Calculations on GaNi<sub>9</sub> [P-1] with PBE yield a unit cell volume of 111.2 Å³, a number of atoms in the cell of 10 and a volume per atom of 11.12 Å³.
With PBE+U, we obtain for KCrF<sub>3</sub> (potassium trifluorochromate(II)) [P3<sub>1</sub>21] a unit cell volume (Z = 3) of 234.0 Å³.